HSE06 + spin-orbit coupling run on ZrCu₂Se₂S (No. 12) finished: ni(600 K) = 9.6e+14 cm⁻³, ni(900 K) = 8.8e+16 cm⁻³
HSE06 + spin-orbit coupling run on MgSb₄Te₇ (No. 164) finished: ni(300 K) = 1.2e+17 cm⁻³, ni(600 K) = 1.7e+18 cm⁻³, ni(900 K) = 7.1e+18 cm⁻³
HSE06 + spin-orbit coupling run on In₂AgPSe₂ (No. 119) finished: ni(600 K) = 4.5e+15 cm⁻³, ni(900 K) = 1.4e+17 cm⁻³
HSE06 + spin-orbit coupling run on TaSnO₃ (No. 5) finished: ni(300 K) = 1.3e+18 cm⁻³, ni(600 K) = 8.1e+18 cm⁻³, ni(900 K) = 2.1e+19 cm⁻³
HSE06 + spin-orbit coupling run on InCu₄Sc (No. 216) finished: ni(300 K) = 1.5e+20 cm⁻³, ni(600 K) = 1.9e+20 cm⁻³, ni(900 K) = 2.5e+20 cm⁻³
HSE06 + spin-orbit coupling run on ordered CdTe₀.₂₅S₀.₇₅ (No. 160) finished: ni(300 K) = 3.6e+15 cm⁻³, ni(600 K) = 3.4e+17 cm⁻³, ni(900 K) = 2e+18 cm⁻³
HSE06 + spin-orbit coupling run on TaS₄ (No. 15) finished: ni(900 K) = 8.6e+16 cm⁻³
HSE06 + spin-orbit coupling run on BaTe₃ (No. 113) finished: ni(900 K) = 6.1e+16 cm⁻³
r2SCAN + spin-orbit coupling run on TiCu₄S₄ (No. 121) finished: ni(900 K) = 5.2e+16 cm⁻³
HSE06 run on SmMgIn (P-62m) finished: ni(300 K) = 2.5e+20 cm⁻³, ni(600 K) = 2.8e+20 cm⁻³, ni(900 K) = 3.5e+20 cm⁻³
r2SCAN + spin-orbit coupling run on VCuO₄ (No. 74) (remark: The undoped crystal's own electrons and holes change the coefficient by 10 μV/K or more up to 10¹⁹ per cm³ at 600 K and up to 10²⁰ at 900 K, and the second set's often at heavier doping and lower temperature too. Those values hang on the gap, and on giving electrons and holes the same relaxation time. r2SCAN usually makes a gap too narrow. HSE06 gives these bands a gap of 1.88 eV) finished: ni(300 K) = 4.3e+16 cm⁻³, ni(600 K) = 9.8e+18 cm⁻³, ni(900 K) = 7.6e+19 cm⁻³
r2SCAN + spin-orbit coupling run on ZrCuAgTe₃ (No. 12) (remark: The undoped crystal's own electrons and holes change the coefficient by 10 μV/K or more up to 10¹⁸ per cm³ at 300 K, up to 10¹⁹ at 600 K and up to 10²⁰ at 900 K, and the second set's often at heavier doping and lower temperature too. Those values hang on the gap, and on giving electrons and holes the same relaxation time. r2SCAN usually makes a gap too narrow. HSE06 gives these bands a gap of 0.54 eV) finished: ni(300 K) = 1.6e+17 cm⁻³, ni(600 K) = 5.9e+18 cm⁻³, ni(900 K) = 2.7e+19 cm⁻³
HSE06 + spin-orbit coupling run on chalcopyrite InAlAs2 (I-42d) finished: ni(900 K) = 8.3e+14 cm⁻³
HSE06 + spin-orbit coupling run on CuGaSnSe4 (I-4) finished: ni(900 K) = 1.1e+16 cm⁻³
HSE06 + spin-orbit coupling run on SbS₂ (No. 12) finished: ni(900 K) = 4.4e+16 cm⁻³
r2SCAN + spin-orbit coupling run on LiGaSi (F-43m) (remark: The undoped crystal's own electrons and holes change the coefficient by 10 μV/K or more up to 10¹⁹ per cm³ at 600 K and up to 10²⁰ at 900 K, and the second set's often at heavier doping and lower temperature too. Those values hang on the gap, and on giving electrons and holes the same relaxation time. r2SCAN usually makes a gap too narrow. HSE06 gives these bands a gap of 0.54 eV) finished: ni(300 K) = 5.5e+16 cm⁻³, ni(600 K) = 3e+18 cm⁻³, ni(900 K) = 1.5e+19 cm⁻³
HSE06 + spin-orbit coupling run on AgLaBaTeS₂ (No. 63) finished: ni(900 K) = 1.4e+15 cm⁻³
r2SCAN + spin-orbit coupling run on AuKO₂ (No. 47) finished: ni(900 K) = 2e+16 cm⁻³
r2SCAN + spin-orbit coupling run on LiAs (No. 14) (remark: The undoped crystal's own electrons and holes change the coefficient by 10 μV/K or more up to 10¹⁹ per cm³ at 900 K, and the second set's often at heavier doping and lower temperature too. Those values hang on the gap, and on giving electrons and holes the same relaxation time. r2SCAN usually makes a gap too narrow. HSE06 gives these bands a gap of 0.98 eV) finished: ni(600 K) = 8e+16 cm⁻³, ni(900 K) = 1.6e+18 cm⁻³
HSE06 + spin-orbit coupling run on Bi₄O₄Se₃ (No. 38) finished: ni(600 K) = 7.7e+16 cm⁻³, ni(900 K) = 1.4e+18 cm⁻³
r2SCAN + spin-orbit coupling run on GeNb₃S₆ (No. 193) (remark: The undoped crystal's own electrons and holes change the coefficient by 10 μV/K or more up to 10²¹ per cm³ at 300 K, up to 10²¹ at 600 K and up to 10²¹ at 900 K, and the second set's often at heavier doping and lower temperature too. Those values hang on the overlap, and on giving electrons and holes the same relaxation time. r2SCAN can close a real gap. HSE06 gives these bands no gap) finished: ni(300 K) = 3.1e+21 cm⁻³, ni(600 K) = 3.1e+21 cm⁻³, ni(900 K) = 3.1e+21 cm⁻³
r2SCAN + spin-orbit coupling run on ScCuSi (P-62m) (remark: The undoped crystal's own electrons and holes change the coefficient by 10 μV/K or more up to 10²¹ per cm³ at 300 K, up to 10²¹ at 600 K and up to 10²¹ at 900 K, and the second set's often at heavier doping and lower temperature too. Those values, of which some even have their sign reversed, hang on the overlap, and on giving electrons and holes the same relaxation time. r2SCAN can close a real gap. HSE06 gives these bands no gap) finished: ni(300 K) = 9.2e+20 cm⁻³, ni(600 K) = 9.7e+20 cm⁻³, ni(900 K) = 1.1e+21 cm⁻³
HSE06 + spin-orbit coupling run on Si (No. 206) finished: ni(300 K) = 1.3e+19 cm⁻³, ni(600 K) = 2.8e+19 cm⁻³, ni(900 K) = 4.9e+19 cm⁻³
HSE06 + spin-orbit coupling run on PdK₂Se₂ (No. 71) finished: ni(900 K) = 1.2e+16 cm⁻³